Calculated properties

[PET-OMat-S (machine-learned potential)] WCr8 in I4/mmm: unit cell volume (Z = 2) = 218.6 Å³
[DFT-PBEsol] In4PAs2Sb in Pm: unit cell volume = 232.4 Å³, number of atoms in the cell = 8
[DFT-PBEsol] LaRu2SiP in Fmm2: unit cell volume (Z = 4) = 338.6 Å³, volume per atom = 16.93 Å³
[DFT-PBE] AgF₄K in I4/mcm: unit cell volume = 433.4 Å³, number of atoms in the cell = 24
[r2SCAN+rVV10] BaGaHSn in P3m1: unit cell volume (4 atoms) = 95.20 Å³, volume per atom = 23.80 Å³
[DFT-PBEsol] TiU in Pmma: unit cell volume = 208.6 Å³, number of formula units Z = 6, volume per atom = 17.38 Å³
[DFT-PBEsol] Y4Sb3S in Pmm2: unit cell volume (Z = 1) = 220.1 Å³
[WC] GaBN2 in P3m1: unit cell volume (4 atoms) = 35.33 Å³, volume per atom = 8.833 Å³